r2SCAN meta-GGA gives Y3Pt12Sn (space group P4/mmm, #123) a bulk modulus of 194 GPa.
r²SCAN+rVV10 predicts that Pb(O2)Br2 (space group C2/m, #12) has an electron mass within layers of 20 m_e, an electron density of states mass of 12 m_e, an effective density of conduction states at 300 K of 9.9e+20 per cm³, a distance to the next conduction band of its spin of 0.00 eV, a hole mass of 3.4 m_e and a hole mass within layers of 2.3 m_e.
PET-OMat-S (machine-learned potential) gives InPS2Se2 (space group P1) a shear modulus (Hill average) of 8.35 GPa, a Young's modulus (Hill average) of 20.72 GPa, a Poisson's ratio (Hill average) of 0.242, a longitudinal speed of sound in a polycrystal of 2.613 km/s, a transverse speed of sound in a polycrystal of 1.525 km/s and an elastic Debye temperature of 165.1 K.
r²SCAN+rVV10 gives a film of ZnSe(100) on AlInP2(001) [zincblende (100)], fit 4 a shortest distance across of 2.32 Å.
HSE12+SOC predicts that Y6AlGaC2 (space group Fm-3m) has a bulk modulus of 86 GPa.
r²SCAN+rVV10 gives Ba2InUS6 (space group P21/c, #14) an electron density of states mass of 3.3 m_e, an effective density of conduction states at 300 K of 1.5e+20 per cm³, a distance to the next conduction band of its spin of 0.10 eV, a hole density of states mass of 26 m_e, an effective density of valence states at 300 K of 3.3e+21 per cm³ and a distance to the next valence band of its spin of 0.38 eV.
r²SCAN with HSE06 band edges gives Sr vacancy in Sr3P6O6N8 (space group P-3) (site 2d at 1/3 2/3 0.12, in equilibrium with the phases into which the crystal would decompose) a formation energy with Fermi level at valence band top (charge 0) of 5.62 eV, a formation energy with Fermi level at valence band top (charge -1) of 6.42 eV and a formation energy with Fermi level at valence band top (charge -2) of 7.43 eV.
r2SCAN meta-GGA predicts that Si3C (space group Imm2, #44) has a lattice constant a of 3.414 Å, a lattice constant b of 11.52 Å, a lattice constant c of 6.092 Å, a density of 2.670 g/cm³, a mean distance to the nearest neighbour of 2.001 Å and a shortest distance from Si to its first shell of neighbours of 1.992 Å.